| Compound | Space group | System | Method | Remark | Result |
|---|---|---|---|---|---|
| RhAgSe2 | R-3m, no. 166 | free carriers (electrons) | r²SCAN + SOC | The undoped crystal's own electrons and holes change the coefficient by 10 μV/K or more up to 10¹⁹ per cm³ at 600 K and up to 10²⁰ at 900 K, and the second set's often at heavier doping and lower temperature too. Those values hang on the gap, and on giving electrons and holes the same relaxation time. r2SCAN usually makes a gap too narrow. HSE06 gives these bands a gap of 0.70 eV | maximum power factor divided by relaxation time at 900 K with a Seebeck coefficient magnitude of at least 100 μV/K 68 ×10¹⁰ W/(m K² s) |
| Hf6O | P-31m, no. 162 | - | PBEsol | - | calculated energy band gap 0.00 eV |
| Pb3Al14Mn12 | P4/mmm, no. 123 | - | r2SCAN | - | formation enthalpy -0.24 eV/atom |
| UCaBa2O6 | Fm-3m, no. 225 | - | PBEsol | - | cell volume per atom 16.1 A^3/atom |
| PtPdSr2Ge6 | Amm2, no. 38 | - | OFR2 | doubtful: it includes the strain energy of another functional's geometry | formation enthalpy -0.60 eV/atom |
| Sr2Mg5Zn5 | Pmmm | - | r2SCAN | - | 450 nm reflectance 66 %; 550 nm reflectance 69 %; 633 nm reflectance 72 %; 650 nm reflectance 71 % |
| NiMnO3H | Cmc21, no. 36 | - | r²SCAN+U | - | H 1s orbital occupancy per atom 0.3; barycentre of the filled part of the H 1s band referenced to the valence band edge Ev -6.98 eV |
| marokite (Mn2CaO4) | - | (010) surface, terminated by half a plane of O over O | r²SCAN+U | - | surface relaxation Δz of the outer O atoms (relative to the slab center, outward positive) -0.40 Å |
| SnAu2Cs2S4 | Fddd, no. 70 | at T = 300 K | r²SCAN+rVV10 | - | single-grain lattice thermal conductivity κl (a axis, 100 nm grain) 1.1 W m⁻¹ K⁻¹; intragrain lattice thermal conductivity along b for a grain size of 100 nm 0.45 W m⁻¹ K⁻¹; lattice contribution to the thermal conductivity along c within one grain of size 100 nm 0.29 W m⁻¹ K⁻¹ |
| Sr3Ca3SnS8 | R-3m | +1.5% uniaxial strain along [11-20] | PBEsol | - | cell volume per atom 25.7 A^3/atom |
| PuCoBaSe3 | Cmcm, no. 63 | - | r²SCAN+rVV10 | - | Vzz(Ba) -2.19 ×10²¹ V/m²; EFG asymmetry parameter η at the Ba site 0.94; size of the Ba NMR quadrupolar coupling CQ 12.5 MHz; highest NQR transition frequency for Ba 7.11 MHz; Vzz(Co) -2.34 ×10²¹ V/m²; EFG asymmetry parameter η at the Co site 0.27 |
| Cu3AsSeS3 | Ama2, no. 40 | - | HSE06 | doubtful | calculated energy band gap 0.41 eV |
| BaCuSi2P3 | P21/m | Si vacancy | r²SCAN with HSE06 band edges | further charges may be stable | (+2/0) CTL above the VBM 0.30 eV; (+2/0) CTL below the CBM 0.84 eV |
| InAc2NaS5 | Cmc21, no. 36 | - | r2SCAN | - | dNN(In–S) 2.46 Å; dNN(Na–S) 2.73 Å; dNN(Ac–S) 2.94 Å |
| BaB2O4 | R3c | - | r2SCAN | - | Vzz(Ba) 4.60 ×10²¹ V/m²; EFG asymmetry parameter η at the Ba site 0.85; size of the Ba NMR quadrupolar coupling CQ 26.3 MHz; highest NQR transition frequency for Ba 14.6 MHz |
| K2NaAsCl6 | R-3 | - | r²SCAN+rVV10 | - | ΔE_hull 22 meV/atom; cohesive energy 3.08 eV/atom; density 2.46 g/cm^3 |
| Ba10Sb4O3 | I4/mmm, no. 139 | - | r²SCAN+rVV10 | - | B0 42 GPa |
| Cu2CdSiSe4(110) with a LiTl(100) overlayer | - | - | r²SCAN+rVV10 | - | closest atomic contact across the interface 2.59 Å; interface dipole -1.01 eV |
| AsTeSe2 | P1, no. 1 | - | r²SCAN+D4 | - | formation enthalpy -0.04 eV/atom |
| CuLaF6 | R-3, no. 148 | - | r2SCAN | - | energy offset ΔE to the next same-spin valence band 0.00 eV |
| Ni9Y2Sr | R-3m, no. 166 | - | r2SCAN | - | magnetisation μ0M 0.15 T; spin polarization P at the Fermi energy -33 % |
| SnGaKS4 | I-4, no. 82 | - | r²SCAN+D3(BJ) | doubtful: it includes the strain energy of another functional's geometry | formation enthalpy -0.94 eV/atom |
| Nb3YS6 | P63/mcm, no. 193 | hole transport | r²SCAN + SOC | The undoped crystal's own electrons and holes change the coefficient by 10 μV/K or more up to 10¹⁸ per cm³ at 600 K and up to 10¹⁹ at 900 K, and the second set's often at heavier doping and lower temperature too. Those values hang on the gap, and on giving electrons and holes the same relaxation time. r2SCAN usually makes a gap too narrow. HSE06 gives these bands a gap of 0.85 eV | thermopower S with 1e+19 carriers/cm³ at 900 K 289 μV/K; thermopower S with 1e+20 carriers/cm³ at 900 K 212 μV/K; thermopower S with 1e+21 carriers/cm³ at 900 K 103 μV/K |
| InLa5Se8 | I-4, no. 82 | - | r²SCAN+rVV10 | without LO-TO splitting | highest-frequency Γ mode without LO–TO splitting 173 cm^-1 |